Calculated properties

1. YbPd4Pt (Cmmm): DFT-PBEsol cell volume 206.6 Å³, number of atoms in the cell 12
2. hexagonal titanium gallium phosphide (Ti2GaP3) (P-6m2, no. 187): PET-OMat-S (machine-learned potential) cell volume (6 atoms) 98.65 Å³
3. triclinic C14H4S12 (P-1, no. 2): r²SCAN+D3(BJ) cell volume 454.3 Å³, number of atoms in the cell 30
4. trigonal PbI2 (plumbous iodide) (P31c, no. 159): DFT-PBE cell volume 859.9 Å³, number of formula units Z 6